Simulation summary

With r2SCAN+D3(BJ), we obtain for Mo₄Se₁₀Ta (P1, #1) (under 3 GPa pressure) a cell volume per atom of 19.5 Å³ per atom.
With BEEF-vdW, we obtain for ordered PtTe₀.₅S₀.₅Se (C2/m, #12) (remark: doubtful: it relaxed to a cell whose proportions differ from the given one's by over 8%) a cell volume per atom of 25.4 Å³ per atom.